Calculated properties

## Zn2C (space group Fm-3m)
DFT-r2SCAN results
conventional cell volume: 137.7 Å³
number of atoms in the cell: 12

## Hf2PbSi3N8 (space group Pm)
DFT-PBE results
conventional cell volume (Z = 1): 191.7 Å³
volume per atom: 13.69 Å³

## SnPb3Se4 (space group C2/m)
GFN1-xTB (tight binding) results
volume of the conventional unit cell: 879.0 Å³
number of formula units Z: 4
volume per atom: 27.47 Å³

## Y5Ge (space group C2/m)
DFT-HSE06 results
volume of the conventional unit cell (12 atoms): 384.0 Å³

## Co2TiGa (space group Fm-3m)
BEEF-vdW results
volume of the unit cell (16 atoms): 200.8 Å³

## V2NiPd3 (space group Pmm2)
DFT-r2SCAN results
cell volume V: 81.90 Å³
number of atoms in the cell: 6
volume per atom: 13.65 Å³

## ScTa6Sn6 (space group P6/mmm)
DFT-r2SCAN results
unit cell volume (13 atoms): 272.1 Å³

## Ti2NiLi5 (space group I4/mmm)
HISS results
unit cell volume: 247.5 Å³
number of atoms in the cell: 16
volume per atom: 15.47 Å³

## C2H5N3S2 (space group P21)
r²SCAN+rVV10 results
conventional cell volume: 519.4 Å³
number of formula units Z: 4

## CdNi3O4 (space group Pm-3m)
revPBE results
conventional cell volume: 86.46 Å³
number of formula units Z: 1

## Nb2SSe2Te (space group P3m1)
optB88-vdW results
unit cell volume: 141.3 Å³
number of formula units Z: 1

## ScRuNiZn (space group Pmmm)
DFT-r2SCAN results
unit cell volume: 56.01 Å³
number of formula units Z: 1

## KGaTe2 (space group I-42d)
r²SCAN+rVV10 results
volume of the unit cell: 561.9 Å³
number of atoms in the cell: 16

## Ge3Si (space group P3m1)
LAK results
unit-cell volume (8 atoms): 185.2 Å³
volume per atom: 23.14 Å³

## calcium fluoride (CaF2) (space group P4_2/mnm)
DFT-PBEsol results
unit cell volume (Z = 2): 94.51 Å³
volume per atom: 15.75 Å³

## In8Ge3 (space group C2/m)
DFT-PBEsol results
unit cell volume: 511.8 Å³
number of atoms in the cell: 22

## Pb2Bi2Po5 (space group P-3m1)
r²SCAN+rVV10 results
cell volume (9 atoms): 330.7 Å³

## CeRhIn4Sb (space group P4/mmm)
r²SCAN+rVV10 results
cell volume V: 165.3 Å³
number of atoms in the cell: 7

## Ga5Sc3N8 (space group P3m1)
DFT-r2SCAN results
unit cell volume (16 atoms): 200.2 Å³

## GaIn2P3 (space group I-4m2)
DFT-PBE results
unit-cell volume (12 atoms): 294.0 Å³

## TaNbRe2 (space group C2/m)
DFT-PBEsol results
volume of the unit cell (8 atoms): 126.9 Å³

## CaHgSn (space group P6_3mc)
DFT-r2SCAN results
volume of the conventional unit cell: 158.0 Å³
number of atoms in the cell: 6
volume per atom: 26.33 Å³

## Mn2PbP2 (space group P63/mmc)
rev-vdW-DF2 results
unit cell volume: 164.2 Å³
number of formula units Z: 2
volume per atom: 16.42 Å³

## Sc2BiSbO8 (space group Cmmm)
DFT-HSE06 results
cell volume V: 294.0 Å³
number of formula units Z: 2